Simulation summary

Sr2ScGaO5 (Ima2), neutral O vacancy, site 8c at 0.14 0.07 0.47, O-rich by DFT-r2SCAN → ΔE_f 4.58 eV
inverse perovskite Ti₃InN, neutral N-site vacancy (V_N), N-rich regime by DFT-r2SCAN → ΔE_f 3.99 eV
Sr₂Pt₃ZnSi₄ (strontium platinum zinc silicide) (P-4m2), neutral Sr-site vacancy (V_Sr), Sr-rich regime by DFT-r2SCAN → ΔE_f 3.88 eV
AcPtI, neutral I-on-Pt antisite in a sheet, 24-atom cell, from the pure elements by DFT-HSE06 (remark: doubtful: it includes the strain energy of another functional's geometry) → ΔE_f 1.19 eV
Pd-Cu compound Pd₂Cu₁₃ (P-1), neutral Cu-site vacancy (V_Cu) (site 4 of 7), 30-atom host supercell, Cu-rich regime by DFT-r2SCAN → ΔE_f 1.16 eV
Ni-Zn-Ga compound Ni₉ZnGa₂ (P4/mmm), neutral Ga antisite on the Ni site (Ga_Ni) (site 3 of 4), 48 atoms per supercell, pure elements as reference by DFT-r2SCAN → ΔE_f -0.32 eV
HfFePd6 (P63/mmc), neutral Pd vacancy (site 2 of 2), 32-atom cell, from the pure elements by PET-OMat-S (machine-learned potential) → ΔE_f 1.82 eV
CaIn2Ga2 (I4/mmm), neutral In-on-Ga antisite, 25-atom cell, from the pure elements by DFT-HSE06 (remark: doubtful: it includes the strain energy of another functional's geometry) → ΔE_f 0.33 eV
GeNb₃S₆ (P6₃/mcm), neutral Nb-site vacancy (V_Nb), 2a site (0, 0, 0.25), Nb-rich conditions by DFT-r2SCAN → ΔE_f 4.86 eV
BaB₆ (barium boride) (Pm-3m), neutral Ba interstitial (Baᵢ), 56-atom host supercell, Ba-rich regime by PET-OMat-S (machine-learned potential) → ΔE_f 9.86 eV
Sr₂SiS₄ (Ama2), neutral S-site vacancy (V_S) (3-fold site), 28 atoms per supercell, pure elements as reference by DFT-PBEsol → ΔE_f 2.93 eV
CdZnS2 (Pmc21), neutral Cd vacancy, Cd-rich by DFT-r2SCAN → ΔE_f 4.26 eV